Computed values

SeF (P1, triclinic) was studied in r2SCAN + spin-orbit coupling, where its r2SCAN-calculated gap including spin-orbit effects equals 1.59 eV.
ordered Mg0.5Cd0.5Se (P-4m2, tetragonal) (biaxially strained by -1.5% in the (100) plane) was studied in PET-OMat-S (machine-learned potential), where its E(ε) − E(0) equals 2.880 meV/atom and its half-trace of the in-plane stress tensor (compression negative) equals -1.080 GPa.